| Crystal | Symmetry | Method | Result |
|---|---|---|---|
| CaSb₃Se₆ | No. 11 | r2SCAN+rVV10 | shear modulus 14.8 GPa; Young's modulus 38.8 GPa; Poisson ratio 0.31; density 5.38 g/cm³; hydrostatic bulk modulus 33.2 GPa; universal anisotropy index 1.4 |
| MnFe₁₄Ge | No. 65 | r²SCAN | shear modulus 64 GPa |